compound; symmetry; theory; result; measured
Ag2GaBSe4; I-4, No. 82; HSE06; "calculated Eg^dir 1.94 eV; calculated band gap including spin-orbit coupling 1.88 eV; calculated density 5.76 g cm⁻³; E_compound − E_competing phases 25 meV atom⁻¹"; -
Ag3Zr2F14; P-1, No. 2; r²SCAN; calculated Eg^dir 1.01 eV; -
CdAlBr4; P-1; HSE06; "calculated Eg^dir 3.74 eV; calculated band gap including spin-orbit coupling 3.49 eV"; -
zinc-blende ZnS; F-43m; HSE06; "calculated Eg^dir 3.38 eV; calculated band gap including spin-orbit coupling 3.36 eV"; band gap = 3.68 eV (zincblende, 300 K), band gap = 3.8 eV (zincblende, direct)
TiPoO4; Pnc2, No. 30; r2SCANh; "calculated Eg^dir 4.04 eV; calculated density 7.13 g cm⁻³"; -
Rb3La3PuO8; R-3m, No. 166; HSE06; calculated Eg^dir 3.35 eV; -
AlMoO4; C2/m, No. 12; HSE06; "calculated Eg^dir 2.24 eV; calculated band gap including spin-orbit coupling 2.17 eV"; -
C2H4N12; P21/c, No. 14; HSE06; "calculated Eg^dir 3.15 eV; calculated band gap including spin-orbit coupling 3.15 eV"; -
CsRb3Np2S6; C2/m, No. 12; HSE06; calculated Eg^dir 2.22 eV; -
Y2MgSiO6; P21/c, No. 14; HSE06; "calculated Eg^dir 7.50 eV; calculated band gap including spin-orbit coupling 7.38 eV"; -
Mg4ZnSe5; Cmc21; HSE06; calculated Eg^dir 3.43 eV; -
V3Mo(PO4)6; P1; HSE06; calculated Eg^dir 0.76 eV; -
Ba2Mn(OH)6; P21/c, No. 14; r2SCAN+U; calculated Eg^dir 3.03 eV; -
CaSn3Se4; Pm; HSE06; "calculated Eg^dir 0.76 eV; calculated band gap including spin-orbit coupling 0.55 eV; calculated smallest same-k valence-to-conduction gap with SOC 0.67 eV"; -
SrFePoO6; C2, No. 5; HSE06; "calculated Eg^dir 1.98 eV; calculated band gap including spin-orbit coupling 1.88 eV"; -
Sc2V3O8; P-1, No. 2; GW (G₀W₀@r2SCAN); "calculated Eg^dir 1.44 eV; calculated band gap including spin-orbit coupling 1.43 eV; quasiparticle weight at the valence band maximum 0.63; QP weight at the CBM 0.65"; -
Rb3VO3Se; R3c, No. 161; HSE06; "calculated Eg^dir 4.23 eV; calculated band gap including spin-orbit coupling 4.15 eV"; -
NiMnS2; P-6m2, No. 187; r2SCAN+rVV10; calculated Eg^dir 1.16 eV; -
KGdMo2O8; P-1, No. 2; HSE06; calculated Eg^dir 4.92 eV; -
cotunnite-type CaH2; -; HSE06; "calculated Eg^dir 4.87 eV; calculated band gap including spin-orbit coupling 4.06 eV"; -
Li6NiF8; Fm-3m, No. 225; HSE06; calculated Eg^dir 6.71 eV; -
Cu3(TeO3)Cl3; P-1, No. 2; r2SCAN+U; "calculated Eg^dir 0.90 eV; calculated band gap including spin-orbit coupling 0.87 eV"; -
CuZrNS; Pmn21, No. 31; r²SCAN; calculated Eg^dir 1.09 eV; -
C16H24N6O10; P-1, No. 2; HSE06; "calculated Eg^dir 2.16 eV; calculated band gap including spin-orbit coupling 2.14 eV"; -